First-principles data

Crystal & Space group & Method & Remark & Result \\
\hline
WC-type HfS & - & PBE & - & cell volume V (Z = 1) 34.35 Å³; volume per atom 17.17 Å³ \\
AuVO3 & Pm-3m & r2SCAN & - & cell volume V 53.75 Å³; number of formula units Z 1 \\
BaYAs & I4/mmm & AM05 & - & cell volume V (Z = 4) 329.3 Å³ \\
C15 LuFe2 & Fd-3m & PBEsol & - & cell volume V 343.4 Å³; number of formula units Z 8 \\
BaAg8S5 & P21/m & r2SCAN+rVV10 & - & cell volume V (56 atoms) 1142 Å³ \\
Ni2SiO5 & P-1 & r2SCAN+U & - & cell volume V (80 atoms) 917.6 Å³; volume per atom 11.47 Å³ \\
ScYN2 & Pmmm & PBEsol & - & cell volume V 153.2 Å³; number of formula units Z 3; volume per atom 12.77 Å³ \\
C11b MoGe2 & - & PBEsol & - & cell volume V (Z = 2) 90.26 Å³ \\
Cr8Pt & I4/mmm & r2SCAN+rVV10 & - & cell volume V 212.3 Å³; number of atoms in the cell 18; volume per atom 11.80 Å³ \\
PbMgSSe & P4/mmm & r2SCAN & - & cell volume V 96.63 Å³; number of formula units Z 1 \\
Cu3ScTe4 & P-43m & r2SCAN+rVV10 & - & cell volume V 202.2 Å³; number of formula units Z 1 \\
BeCd3S2Te2 & Cm & r2SCAN & - & cell volume V (16 atoms) 424.1 Å³ \\
Li2Zn & Cmcm & SevenNet-0 (machine-learned potential) & - & cell volume V 190.1 Å³; number of formula units Z 4; volume per atom 15.84 Å³ \\
Ti3Mo & Fm-3m & AM05 & doubtful & cell volume V 253.1 Å³; number of atoms in the cell 16 \\
MgScZn3 & Cmcm & r2SCAN+rVV10 & - & cell volume V 343.0 Å³; number of formula units Z 4 \\
Y2Th2SbAs3 & R-3m & r2SCAN & - & cell volume V (hexagonal axes) 652.3 Å³; number of formula units Z 3 \\